Calculated properties

Task: estimate the MACE-MPA-0 (machine-learned potential) result for TiNbN2 [P321].
Answer: unit-cell volume 131.6 Å³ and number of formula units Z 3

Task: estimate the DFT-LDA result for silicon monotelluride [Cmc2₁].
Answer: unit-cell volume (Z = 4) 213.3 Å³ and volume per atom 26.66 Å³

Task: estimate the r²SCAN result for CuSn2 [Fm-3m].
Answer: unit-cell volume (12 atoms) 265.3 Å³ and volume per atom 22.11 Å³

Q: What does rVV10 give for ZrIr₂SSe₅ [Cm]?
A: The unit-cell volume (Z = 2) is 397.6 Å³.

Q: What does r²SCAN give for TaWNiAl [F-43m]?
A: The unit-cell volume is 238.2 Å³ and the number of formula units Z is 4.

Q: What does GGA-PBEsol give for YbSbO₄ [I4₁/amd]?
A: The unit-cell volume is 335.6 Å³, the number of atoms in the cell is 24 and the volume per atom is 13.98 Å³.

Q: What does GGA-PBEsol give for KNp2Te6 [Immm]?
A: The unit-cell volume is 582.7 Å³ and the number of atoms in the cell is 18.

Q: What does r²SCAN+rVV10 give for Rb₃HS [P-1]?
A: The unit-cell volume is 334.4 Å³ and the number of formula units Z is 2.